compound  symmetry  method  incompressibility [GPa]
rhombohedral Co3CuSb12  R-3  DFT-r2SCAN  83
rhombohedral SnBi2ZrO6  R3  MACE-MPA-0+D3(BJ) (machine-learned potential)  71
tetragonal Fe12Pd4N3  P4/mmm  DFT-r2SCAN  192
monoclinic Ca5P8  C2/m  DFT-r2SCAN  56
rhombohedral Rb4PbP2  R-3m  DFT-PBEsol  13
hexagonal Mg2Zr3Au3  P63/mcm  DFT-r2SCAN  110
monoclinic YIr6B5  C2/m  DFT-r2SCAN  240
triclinic GaSe2  P1  r²SCAN+rVV10  27